Simulation summary

At the GGA-PBEsol level, Cu3Ag (I4/mmm) (remark: doubtful) shows a Drude plasma frequency for light polarized along c of 9.010 eV.